Computed values

Formula  Space group  Functional  Net magnetic moment [μB/formula unit]
In(SeO4)(OH)  Cc  r²SCAN  0.00
Sc2AlN  C2/c  r²SCAN  0.00
CaReF6  Fm-3m  r²SCAN  0.00
antiperovskite Ti3InN  -  PBE  0.00